Calculated properties

BeSiS3 [C2221] | r2SCAN+rVV10, from the elastic constants | longitudinal sound speed of a polycrystal: 6.93 km/s | shear sound speed of a polycrystal: 4.19 km/s | Debye temperature from the elastic constants: 519 K